First-principles data

- NbFeSb (space group F-43m), (111) surface, ending in Sb over Fe and, on the other side, ending in Nb over Fe: DFT-r2SCAN mean surface energy γ 2.06 J/m², mean direction-averaged surface stress (tensile positive) 2.0 N/m
- CaTa2O6 (space group Pm-3), (100) surface, ending in half a plane of CaO2 over O: DFT-r2SCAN mean surface energy γ 1.20 J/m², energy of filled surface states above the top of the valence band 0.12 eV, mean direction-averaged surface stress (tensile positive) 1.7 N/m
- C14 Laves phase MgZn₂, (101̄1) facet, terminated by 2 Zn over Zn and, on the other side, terminated by Mg over MgZn: DFT-r2SCAN mean surface energy γ 1.04 J/m², mean direction-averaged surface stress (tensile positive) 1.5 N/m
- Ti-Ru-Zn compound Ti₃Ru₄Zn (space group R3̄m), (011̄2) facet, terminated by TiZn over 2 Ru and, on the other side, terminated by 2 Ru over 2 Ti: DFT-r2SCAN mean surface energy γ 2.91 J/m², mean direction-averaged surface stress (tensile positive) 2.5 N/m
- Nb-Zn-Al compound Nb₂Zn₃Al (space group R3̄m), (0001) facet, terminated by Nb over Al and, on the other side, terminated by 3 Zn over Nb: DFT-r2SCAN mean surface energy γ 2.00 J/m², mean direction-averaged surface stress (tensile positive) 2.0 N/m
- Ti7SiN8 (space group Fm-3m), (311) surface, ending in half a plane of Ti over N: DFT-r2SCAN mean surface energy γ 2.32 J/m², mean direction-averaged surface stress (tensile positive) 0.9 N/m
- lead tin telluride (Pb₃SnTe₄) (space group Pm3̄m), (100) facet, terminated by PbSnTe₂ over Pb₂Te₂ and, on the other side, terminated by Pb₂Te₂ over PbSnTe₂: r2SCAN+rVV10 mean surface energy γ 0.34 J/m², mean direction-averaged surface stress (tensile positive) 0.0 N/m
- Ba-Pd-Ag compound Ba₆PdAg (space group P3̄1c), (101̄1) facet, terminated by Ba over Ba, Ba, Ag and Pd and, on the other side, terminated by Ba over Ba, Ba and Pd: DFT-r2SCAN mean surface energy γ 0.41 J/m², mean direction-averaged surface stress (tensile positive) 0.2 N/m
- Sc3RuRh2Ge3 (space group Amm2), (011) surface, ending in Rh over Ge and, on the other side, ending in ScRhGe over Ru: DFT-r2SCAN mean surface energy γ 2.09 J/m², mean direction-averaged surface stress (tensile positive) 1.6 N/m
- Ca-Zn-Al compound Ca₃Zn₂Al₄ (space group C2/m), (201̄) facet, terminated by Ca over Zn and, on the other side, terminated by Zn over Ca: DFT-r2SCAN mean surface energy γ 0.99 J/m², mean direction-averaged surface stress (tensile positive) 1.1 N/m
- Mn-Co-Ga compound Mn₅Co₆Ga (space group Cmmm), (010) facet, terminated by Mn₂Co₂ over Mn₂Co₂ and, on the other side, terminated by MnCo₂Ga over Mn₂Co₂: DFT-r2SCAN mean surface energy γ 2.18 J/m², mean direction-averaged surface stress (tensile positive) -0.9 N/m
- Mn-Cu-Sn compound MnCu₄Sn (space group F4̄3m), (111) facet, terminated by half a layer of Sn over Cu and, on the other side, terminated by half a layer of Sn over 3 Cu: DFT-r2SCAN mean surface energy γ 1.47 J/m², mean direction-averaged surface stress (tensile positive) 1.5 N/m
- InSb₂S₄Cl (space group C2/m), (201̄) facet, terminated by Cl (out of Sb₂Cl) over In and, on the other side, terminated by S over S, 2 Sb (out of Sb₂Cl) and 2 S: r2SCAN+rVV10 mean surface energy γ 0.35 J/m², mean direction-averaged surface stress (tensile positive) 0.4 N/m
- Cr₂GeS₄ (space group Fd3̄m), (110) facet, terminated by CrGeS₂ over S and, on the other side, terminated by S over Cr: DFT-r2SCAN mean surface energy γ 0.60 J/m², mean direction-averaged surface stress (tensile positive) 0.5 N/m
- strontium tin sulfide (Sr₃SnS₄) (space group I4/mmm), (101) facet, terminated by SnS over SrS and, on the other side, terminated by SrS over SrS and SrS: r2SCAN+rVV10 mean surface energy γ 0.69 J/m², mean direction-averaged surface stress (tensile positive) 0.4 N/m
- tungsten cobalt phosphide (WCoP₂) (space group P6₃/mmc), (0001) facet, terminated by Co over P and, on the other side, terminated by P over W: DFT-r2SCAN mean surface energy γ 2.54 J/m², mean direction-averaged surface stress (tensile positive) 2.7 N/m
- MnPt2Cu (space group P4/mmm), (001) surface, ending in MnCu over 2 Pt and, on the other side, ending in 2 Pt over MnCu: DFT-r2SCAN mean surface energy γ 2.07 J/m², mean direction-averaged surface stress (tensile positive) 1.8 N/m
- YPt2B (space group P6222), (0001) surface, ending in half a plane of B over YPt2: DFT-r2SCAN mean surface energy γ 1.83 J/m², mean direction-averaged surface stress (tensile positive) 0.8 N/m
- Sr-Pt compound SrPt₅ (space group P6/mmm), (0001) facet, terminated by SrPt₂ over 3 Pt and, on the other side, terminated by 3 Pt over SrPt₂: DFT-r2SCAN mean surface energy γ 1.90 J/m², mean direction-averaged surface stress (tensile positive) 1.8 N/m
- Y₃Mn₂Sb₃O₁₄ (space group R3̄m), (101̄4) facet, terminated by half a layer of O over 2 O and YMn₂Sb and, on the other side, terminated by half a layer of O over 3 O: r2SCAN+U mean surface energy γ 1.40 J/m², bulk CBM minus lowest unoccupied surface-state energy 1.08 eV, mean direction-averaged surface stress (tensile positive) 1.5 N/m
- barium titanium molybdenum oxide (Ba₅Ti₄MoO₁₅) (space group Cmmm), (010) facet, terminated by half a layer of O over BaTiO, 2 O, BaTiO, 2 O, BaTiO, 2 O and BaMoO and, on the other side, terminated by half a layer of O over BaTiO, 2 O and BaMoO: DFT-r2SCAN mean surface energy γ 1.25 J/m², mean direction-averaged surface stress (tensile positive) -0.4 N/m
- PrIrIn5 (space group P4/mmm), (001) surface, ending in PrIn over 2 In and, on the other side, ending in 2 In over Ir: DFT-r2SCAN mean surface energy γ 0.92 J/m², mean direction-averaged surface stress (tensile positive) 1.2 N/m
- half-Heusler ScNiBi, (100) facet, terminated by Ni over ScBi and, on the other side, terminated by ScBi over Ni: DFT-r2SCAN mean surface energy γ 1.40 J/m², mean direction-averaged surface stress (tensile positive) 0.4 N/m
- Ca₈Sb₅Te (space group I4̄), (101) facet, terminated by Sb over Ca and Te and, on the other side, terminated by Ca over Sb and 2 Ca: r2SCAN+rVV10 mean surface energy γ 0.88 J/m², mean direction-averaged surface stress (tensile positive) -0.3 N/m